Formula & Symmetry & Case & Functional & Remark & Result \\
\hline
wurtz-stannite Cu2CdSnS4 & - & - & r2SCAN & - & Pugh's ductility index (B/G) 2.79; longitudinal speed of sound 4.69 km s⁻¹; transverse sound velocity 2.31 km s⁻¹; mean sound velocity v_m 2.60 km s⁻¹; θ_D 279 K; amorphous limit of the lattice thermal conductivity 0.68 W/(m K) \\
Au7Co & Fm-3m & on the lattice of Ir7Co & PBEsol+SOC & - & computed E_g 0.00 eV \\
In7AlSb8 & F-43m & electrons & HSE06 + SOC & - & maximum power factor divided by relaxation time at 600 K with a Seebeck coefficient magnitude of at least 100 μV/K 1.8 ×10¹⁰ W/(m K² s) \\
(In2O3)0.444(Ga2O3)0.169(SnO2)0.226(WO3)0.161 glass & - & - & r2SCAN+rVV10 & a learned potential made the glass & constant-volume specific heat (harmonic approximation, 500 K) 0.434 J/g·K; constant-volume specific heat (harmonic approximation, 600 K) 0.448 J/g·K \\